Simulation summary

CuCoO3 [R-3] by r²SCAN+U → bulk modulus 227 GPa
In2Al2AsSb3 [Pmm2], lattice parameters set to In2Ga2AsSb3 values by GW (G₀W₀@PBEsol) → calculated band gap 0.84 eV
Ca2Pt4Ge3 [Cmce] by r2SCAN → mean Bader charge (Ca) 1.41 e, mean Bader charge (Pt) -0.95 e, mean Bader charge (Ge) 0.33 e
CdZnTe2 [P-4m2] by r²SCAN shifted to the HSE06 gap + spin-orbit coupling → refractive index at 589 nm (across c) 3.02, refractive index at 589 nm (along c) 3.05